At the r2SCAN+rVV10 level, Th2N2ICl (No. 99) shows a unit cell volume of 134.5 Å³, a number of formula units Z of 1 and a volume per atom of 22.42 Å³. At the DFT-LDA level, Mg2SnZn2Te5 (No. 44) shows a volume of the conventional unit cell (Z = 2) of 648.9 Å³ and a volume per atom of 32.44 Å³. According to CHGNet 0.3.0 (machine-learned potential), Fe3TeO6 (No. 146) has a cell volume V (hexagonal axes) of 353.2 Å³ and a number of atoms in the cell of 30. According to PET-OMat-S (machine-learned potential), TaNi2 (Fd-3m) has a cell volume of 308.0 Å³ and a number of atoms in the cell of 24. According to DFT (PBEsol), TiZr5N5 (C2/m) has a unit-cell volume (22 atoms) of 273.8 Å³. At the DFT (PBEsol) level, LiCaN (No. 131) shows a unit-cell volume (6 atoms) of 90.52 Å³. At the SevenNet-l3i5 (machine-learned potential) level, SrMg2As2O8 (No. 148) shows a cell volume (hexagonal axes) of 496.4 Å³, a number of formula units Z of 3 and a volume per atom of 12.73 Å³. At the r2SCAN+rVV10 level, BaRhBi (No. 198) shows a cell volume of 366.8 Å³, a number of formula units Z of 4 and a volume per atom of 30.57 Å³. According to r2SCAN meta-GGA, scandium tantalate (No. 30) has a unit cell volume of 139.8 Å³, a number of formula units Z of 2 and a volume per atom of 11.65 Å³. According to HSE06 hybrid DFT, HfAg2Zn (No. 225) has a cell volume of 281.8 Å³ and a number of formula units Z of 4. According to SevenNet-l3i5 (machine-learned potential), Mn2CoPd3 (No. 65) has a cell volume of 173.5 Å³, a number of formula units Z of 2 and a volume per atom of 14.46 Å³. According to r2SCAN+U, Li3Co2(PO4)(P2O7) (No. 1) has a unit cell volume (Z = 1) of 228.8 Å³.